Calculated properties

Calculations on monoclinic lead zinc titanium oxide PbZnTi2O6 (C2/c, monoclinic) with r2SCAN yield an electrons per atom (filled shells, Ti 3d) of 2.0, a band centre from the valence band top (filled shells, Ti 3d) of -3.36 eV, an electrons per atom (filled shells, O 2p) of 5.0 and a band centre from the valence band top (filled shells, O 2p) of -2.73 eV.

Calculations on C4H6O2S4 (P-1) with r2SCAN+rVV10 yield an electrons per atom (filled shells, S 3p) of 3.9 and a band centre from the valence band top (filled shells, S 3p) of -2.78 eV.

With r2SCAN, we obtain for MgGa2SnN4 (I-42m) an electrons per atom (filled shells, Ga 4s) of 0.8, a band centre from the valence band top (filled shells, Ga 4s) of -7.31 eV, an electrons per atom (filled shells, Ga 4p) of 0.9, a band centre from the valence band top (filled shells, Ga 4p) of -3.02 eV, an electrons per atom (filled shells, Sn 5s) of 1.0 and a band centre from the valence band top (filled shells, Sn 5s) of -7.83 eV.

With r2SCAN, we obtain for hexagonal CaScIn intermetallic (P63/mmc, hexagonal) an electrons per atom (filled shells, Sc 3d) of 1.8, a band centre from the Fermi level (filled shells, Sc 3d) of -1.18 eV, an electrons per atom (filled shells, In 5s) of 1.4, a band centre from the Fermi level (filled shells, In 5s) of -5.61 eV, an electrons per atom (filled shells, In 5p) of 3.3 and a band centre from the Fermi level (filled shells, In 5p) of -1.52 eV.

Calculations on orthorhombic rubidium gold uranium selenide RbAuUSe3 (Cmcm, orthorhombic) with r2SCAN+rVV10 yield an electrons per atom (filled shells, Rb 4p) of 6.0, a band centre from the valence band top (filled shells, Rb 4p) of -11.22 eV, an electrons per atom (filled shells, Au 5d) of 9.6, a band centre from the valence band top (filled shells, Au 5d) of -4.19 eV, an electrons per atom (filled shells, U 6d) of 2.4 and an electrons per atom (filled shells, U 5f) of 2.9.

Calculations on LaPd2Pt (P4/mmm) with r2SCAN yield an electrons per atom (filled shells, Pt 5d) of 9.0 and a band centre from the Fermi level (filled shells, Pt 5d) of -2.65 eV.

Calculations on Ir2MnGa (P4/mmm) with r2SCAN yield an electrons per atom (filled shells, Ga 4p) of 2.3 and a band centre from the Fermi level (filled shells, Ga 4p) of -5.02 eV.

With r2SCAN+rVV10, we obtain for trigonal barium strontium calcium bromide BaSrCaBr6 (P-31c, trigonal) an electrons per atom (filled shells, Ba 5p) of 6.0, a band centre from the valence band top (filled shells, Ba 5p) of -11.12 eV, an electrons per atom (filled shells, Br 4p) of 5.8 and a band centre from the valence band top (filled shells, Br 4p) of -0.99 eV.

Calculations on tetragonal tantalum rhodium antimonide Ta4Rh5Sb5 (I-4, tetragonal) with r2SCAN yield an electrons per atom (filled shells, Ta 5d) of 3.8, a band centre from the valence band top (filled shells, Ta 5d) of -2.36 eV, an electrons per atom (filled shells, Rh 4d) of 8.3, a band centre from the valence band top (filled shells, Rh 4d) of -3.05 eV, an electrons per atom (filled shells, Sb 5s) of 1.5 and a band centre from the valence band top (filled shells, Sb 5s) of -9.81 eV.

With r2SCAN, we obtain for tetragonal calcium platinum aluminum germanide Ca2Pt3Al4Ge (P-4m2, tetragonal) an electrons per atom (filled shells, Ge 4p) of 3.1 and a band centre from the Fermi level (filled shells, Ge 4p) of -3.79 eV.

With r2SCAN+rVV10, we obtain for triclinic Sc2Te5O13 (P-1, triclinic) an electrons per atom (filled shells, O 2p) of 5.0 and a band centre from the valence band top (filled shells, O 2p) of -2.84 eV.

With r2SCAN+rVV10, we obtain for orthorhombic Y2(CO3)2(C2O4)·2H2O (Cmcm, orthorhombic) an electrons per atom (filled shells, Y 4d) of 1.1, a band centre from the valence band top (filled shells, Y 4d) of -3.45 eV, an electrons per atom (filled shells, H 1s) of 0.4, a band centre from the valence band top (filled shells, H 1s) of -6.94 eV, an electrons per atom (filled shells, C 2p) of 1.6 and a band centre from the valence band top (filled shells, C 2p) of -5.72 eV.